r2SCAN predicts that rhombohedral Pd₃Te₂Se₆ (space group R3̄) has a unit-cell volume (hexagonal axes, 33 atoms) of 773.5 Å³.

PET-MAD-S 1.6+D3(BJ) (machine-learned potential) gives orthorhombic Rb₄AlGa₃Si₂Ge₂ (space group Imm2) a unit-cell volume of 697.9 Å³ and a number of formula units Z of 2.

PBEsol gives rhombohedral RbMg₄Sb₃ (space group R3̄m) a unit-cell volume (hexagonal axes) of 742.7 Å³, a number of atoms in the cell of 24 and a volume per atom of 30.95 Å³.

r2SCAN predicts that monoclinic LaMoO₄ (space group C2/c) has a unit-cell volume (Z = 4) of 330.2 Å³.

r2SCAN predicts that NaCl-type ZnS has a unit-cell volume of 129.7 Å³, a number of atoms in the cell of 8 and a volume per atom of 16.21 Å³.

PBEsol predicts that hexagonal ScNi₆Zn (space group P6̄m2) has a unit-cell volume of 92.80 Å³ and a number of formula units Z of 1.

HSE06 gives tetragonal CuGeP₂ (space group I4̄2d) a unit-cell volume (Z = 4) of 299.9 Å³.

r2SCAN predicts that Cu4Au (space group Immm) has a unit-cell volume of 127.5 Å³ and a number of formula units Z of 2.

r²SCAN+rVV10 gives orthorhombic V₆MnCo (space group Cmmm) a unit-cell volume of 582.4 Å³, a number of formula units Z of 6 and a volume per atom of 12.13 Å³.

r²SCAN+rVV10 gives orthorhombic LiTl₂SrI₅ (space group Cmc2₁) a unit-cell volume (36 atoms) of 1379 Å³.

r2SCAN predicts that hexagonal ScPd₂Zn₃ (space group P6/mmm) has a unit-cell volume (6 atoms) of 95.99 Å³.

PBEsol predicts that monoclinic Sc₄CO (space group P2/m) has a unit-cell volume (Z = 1) of 96.92 Å³.

r²SCAN+U gives TiVO4(OH) (space group P21/c) a unit-cell volume of 376.3 Å³ and a number of formula units Z of 4.

r2SCAN predicts that tetragonal PrMgSn (space group I4/mmm) has a unit-cell volume (12 atoms) of 334.7 Å³.

PBE gives trigonal GaAlN₂ (space group P3m1) a unit-cell volume of 44.80 Å³ and a number of formula units Z of 1.

r2SCAN gives CeCo2B2C (space group I4/mmm) a unit-cell volume (Z = 2) of 130.1 Å³.

PBEsol predicts that CaMgPb2P4 (space group I-42m) has a unit-cell volume (16 atoms) of 451.1 Å³.

PET-OMat-S (machine-learned potential) gives monoclinic Cs₆AlSb₃ (space group P2₁/m) a unit-cell volume of 936.9 Å³, a number of formula units Z of 2 and a volume per atom of 46.85 Å³.

SevenNet-0 (machine-learned potential) gives hexagonal Ti₂Se (space group P6₃/mmc) a unit-cell volume of 109.0 Å³, a number of formula units Z of 2 and a volume per atom of 18.17 Å³.

PBEsol gives orthorhombic MgZn₃Se₄ (space group Pmm2) a unit-cell volume (8 atoms) of 186.1 Å³.

PBE gives face-centered tetragonal In a unit-cell volume (2 atoms) of 54.96 Å³ and a volume per atom of 27.48 Å³.

r2SCAN predicts that tetragonal Nb₂Fe₆B (space group I4/mmm) has a unit-cell volume of 216.9 Å³, a number of formula units Z of 2 and a volume per atom of 12.05 Å³.

r²SCAN+U+rVV10 gives orthorhombic MnFeO₂(OH) (space group Pmmn) a unit-cell volume (Z = 2) of 131.0 Å³.

r2SCAN predicts that tetragonal WMoO₆ (space group P4mm) has a unit-cell volume of 112.3 Å³, a number of atoms in the cell of 8 and a volume per atom of 14.04 Å³.